Computed values

As1 F5 Sr1 [Pbcm] / DFT (r2SCAN) / strongest infrared line: 295 cm-1 / strongest infrared line's intensity: 481 km/mol / total infrared intensity: 2200 km/mol / highest polar longitudinal frequency: 614 cm-1
Ge1 N4 Si1 Zn2 [P2_1] / DFT (r2SCAN) / strongest infrared line: 650 cm-1 / strongest infrared line's intensity: 884 km/mol / total infrared intensity: 7626 km/mol / highest polar longitudinal frequency: 951 cm-1
AgSbF6 [Ia-3] / DFT (r2SCAN) / strongest infrared line: 625 cm-1 / strongest infrared line's intensity: 845 km/mol / total infrared intensity: 1421 km/mol / highest polar longitudinal frequency: 674 cm-1
cubic cesium silver bismuth bromide / r2SCAN+rVV10 and r2SCAN / strongest infrared line: 149 cm-1 / strongest infrared line's intensity: 1000 km/mol / total infrared intensity: 1255 km/mol / highest polar longitudinal frequency: 183 cm-1
Eu1 Li2 O4 Si1 [P3_121] / PBEsol+U / strongest infrared line: 873 cm-1 / strongest infrared line's intensity: 677 km/mol / total infrared intensity: 4554 km/mol / highest polar longitudinal frequency: 946 cm-1
Ba1 Mn2 Sb2 [I4/mmm] / r2SCAN+rVV10 and HSE06 / strongest infrared line: 183 cm-1 / strongest infrared line's intensity: 400 km/mol / total infrared intensity: 767 km/mol / highest polar longitudinal frequency: 212 cm-1
neodymium orthoferrite (NdFeO3) [Pnma] / r2SCAN+U and HSE06 / strongest infrared line: 258 cm-1 / strongest infrared line's intensity: 623 km/mol / total infrared intensity: 5247 km/mol / highest polar longitudinal frequency: 648 cm-1
InVSbF6 [P3] / r2SCAN+U+rVV10 and HSE06 / strongest infrared line: 380 cm-1 / strongest infrared line's intensity: 1058 km/mol / total infrared intensity: 2800 km/mol / highest polar longitudinal frequency: 512 cm-1
Cl2 Nd2 O7 Ta2 [C2/m] / DFT (r2SCAN) / strongest infrared line: 219 cm-1 / strongest infrared line's intensity: 3128 km/mol / total infrared intensity: 16123 km/mol / highest polar longitudinal frequency: 907 cm-1
CuNiF5 [P-1] / PBEsol+U / strongest infrared line: 651 cm-1 / strongest infrared line's intensity: 392 km/mol / total infrared intensity: 1399 km/mol / highest polar longitudinal frequency: 672 cm-1
Ca2 Ga1 O6 Sb1 [P2_1/c] / DFT (r2SCAN) / strongest infrared line: 395 cm-1 / strongest infrared line's intensity: 832 km/mol / total infrared intensity: 7558 km/mol / highest polar longitudinal frequency: 744 cm-1
gamma-cobalt metavanadate [P-1] / r2SCAN+U and HSE06 / strongest infrared line: 690 cm-1 / strongest infrared line's intensity: 1359 km/mol / total infrared intensity: 9887 km/mol / highest polar longitudinal frequency: 1024 cm-1
B2 strontium telluride / r2SCAN+rVV10 and r2SCAN / strongest infrared line: 81 cm-1 / strongest infrared line's intensity: 435 km/mol / total infrared intensity: 435 km/mol / highest polar longitudinal frequency: 150 cm-1
Ba3 O2 S1 [P-3m1] / DFT (r2SCAN) / strongest infrared line: 104 cm-1 / strongest infrared line's intensity: 2356 km/mol / total infrared intensity: 3860 km/mol / highest polar longitudinal frequency: 363 cm-1
BaSrSn [Pnma] / DFT (r2SCAN) / strongest infrared line: 65 cm-1 / strongest infrared line's intensity: 142 km/mol / total infrared intensity: 647 km/mol / highest polar longitudinal frequency: 137 cm-1
Cl1 Cu1 O2 Sr2 [R-3m] / DFT (r2SCAN) / strongest infrared line: 356 cm-1 / strongest infrared line's intensity: 863 km/mol / total infrared intensity: 1794 km/mol / highest polar longitudinal frequency: 694 cm-1